Calculated properties

1. Zr$_5$Al$_3$C(0001) [P6$_3$/mcm] with a PtCoO$_2$(0001) [R$\bar{3}$m] overlayer: r2SCAN+rVV10 work of separation 6.59 J/m², d$_{min}$ (film–substrate) 2.35 Å, ΔΦ (PtCoO$_2$ relative to Zr$_5$Al$_3$C) 1.24 eV
2. BeAl$_2$GeN$_4$ [I$\bar{4}$2m, tetragonal]: DD-RSH-CAM with spin-orbit coupling calculated band gap 5.35 eV
3. Hf$_3$NbC$_4$ [Cmmm, orthorhombic]: r2SCAN free-carrier plasma frequency 5.31 eV, rms Fermi velocity ⟨v_F²⟩^(1/2) 8.29 ×10⁵ m/s, product of resistivity and mean free path 14.6 ×10⁻¹⁶ Ω m², lowest Drude plasma frequency 5.20 eV, maximum Drude plasma frequency 5.43 eV, ρ$_{0λ}$ along the best axis 14.1 ×10⁻¹⁶ Ω m²
4. AgSn$_2$ [I4/mmm, tetragonal]: r2SCAN ε$_2$ at 0.5 eV excluding the intraband (Drude) term 64, ε$_2$ at 0.75 eV excluding the intraband (Drude) term 42, ε$_2$ at 1 eV excluding the intraband (Drude) term 47, ε$_2$ at 1.25 eV excluding the intraband (Drude) term 53, ε$_2$ at 1.5 eV excluding the intraband (Drude) term 55, ε$_2$ at 2 eV excluding the intraband (Drude) term 25
5. Cu$_3$CoCr$_8$Se$_{16}$ [P$\bar{4}$m2, tetragonal]: r2SCAN ⟨q$_{Bader}$⟩(Cu) 0.50 e, ⟨q$_{Bader}$⟩(Co) 0.81 e, ⟨q$_{Bader}$⟩(Cr) 1.24 e, ⟨q$_{Bader}$⟩(Se) -0.77 e
6. IrP$_3$O$_9$ [Cc, monoclinic]: r2SCAN conduction-band effective mass 14.00 mₑ
7. Fd-3m MgAl2O4(100) on F-43m GaAs(100), fit 2: r2SCAN+rVV10 d$_{min}$ (film–substrate) 1.91 Å
8. LiFe(SeO$_3$)$_2$ [I$\bar{4}$2d, tetragonal]: r2SCAN+U electron density-of-states effective mass 18 mₑ, effective density of states in the conduction band at 300 K 1.8e+21 per cm³, energy distance to the next-lowest conduction band with the same spin orientation 0.00 eV, valence-band hole effective mass 16 mₑ, DOS effective mass m*$_{DOS}$ (holes) 14 mₑ, N$_v$ at 300 K 1.3e+21 per cm³